{"formula": "Pb3Si2C3", "sg": "P3m1, #156", "xc": "DFT (PBE)", "volume of the unit cell (Z = 1) [Å³]": 153.3, "volume per atom [Å³]": 19.16}
{"formula": "TaNbC2", "sg": "R-3m", "xc": "DFT (LDA)", "volume of the conventional unit cell (hexagonal axes, 12 atoms) [Å³]": 129.5}
{"formula": "Ba2CaHgO4", "sg": "P4/mmm, #123", "xc": "DFT (r2SCAN)", "unit cell volume [Å³]": 169.8, "number of atoms in the cell": 8, "volume per atom [Å³]": 21.23}
{"formula": "body-centered cubic Mo", "xc": "DFT (PBEsol)", "cell volume (2 atoms) [Å³]": 30.66}
{"formula": "Cs2YScTe4", "sg": "P-3m1, #164", "xc": "DFT (PBEsol)", "unit cell volume [Å³]": 289.0, "number of formula units Z": 1, "volume per atom [Å³]": 36.13}
{"formula": "cubic BaTiO3", "xc": "DFT (PBEsol)", "cell volume (Z = 1) [Å³]": 62.56}
{"formula": "Mn3AlAs3", "sg": "C2221, #20", "xc": "r²SCAN+rVV10", "unit cell volume [Å³]": 2909, "number of formula units Z": 20}
{"formula": "SrCu2Ga", "sg": "C2/m", "xc": "PET-OMAD-S (machine-learned potential)", "unit cell volume (8 atoms) [Å³]": 162.6}
{"formula": "B2 CoGa", "xc": "DFT (LDA)", "unit-cell volume (2 atoms) [Å³]": 22.24}
{"formula": "Na2Sb4O11", "sg": "R-3c, #167", "xc": "hybrid DFT (HSE06)", "cell volume (hexagonal axes) [Å³]": 1194, "number of atoms in the cell": 102, "volume per atom [Å³]": 11.71}
{"formula": "ZrGeO4", "sg": "P4/nbm", "xc": "rigid-ion Morse (force field)", "volume of the unit cell [Å³]": 124.6, "number of formula units Z": 2, "volume per atom [Å³]": 10.38}
{"formula": "Na2H2ClF3", "sg": "Pm, #6", "xc": "MACE-MPA-0 (machine-learned potential)", "cell volume V (8 atoms) [Å³]": 122.7}